{"formula": "Ag7Cu8Al16S32Br", "sg": "Cmm2", "xc": "r2SCAN", "cell volume [Å³]": 2540, "number of formula units Z": 2}
{"formula": "alpha-calcium", "xc": "optB88-vdW", "unit cell volume (4 atoms) [Å³]": 161.1}
{"formula": "tetragonal La₈SiBi₅", "sg": "I4̄, #82", "xc": "r2SCAN+rVV10", "conventional cell volume [Å³]": 931.0, "number of formula units Z": 2, "volume per atom [Å³]": 33.25}
{"formula": "triclinic Pb₇S₂Se₂Te₃", "sg": "P1̄, #2", "xc": "r2SCAN+rVV10", "unit cell volume [Å³]": 424.0, "number of formula units Z": 1}
{"formula": "cubic SrPd₄In", "sg": "F4̄3m, #216", "xc": "r2SCAN-L", "cell volume V [Å³]": 462.2, "number of formula units Z": 4}
{"formula": "cubic BaNiO₃ (barium nickelate)", "sg": "Pm3̄m, #221", "xc": "r2SCAN", "volume of the unit cell [Å³]": 60.05, "number of formula units Z": 1, "volume per atom [Å³]": 12.01}
{"formula": "rhombohedral ordered SnS₀.₅Se₀.₅", "sg": "R3̄m, #166", "xc": "PBEsol", "volume of the unit cell (hexagonal axes) [Å³]": 599.2, "number of atoms in the cell": 24}
{"formula": "monoclinic Lu₂Pt₂Ga", "sg": "C2/m, #12", "xc": "HISS", "unit cell volume [Å³]": 198.0, "number of atoms in the cell": 10}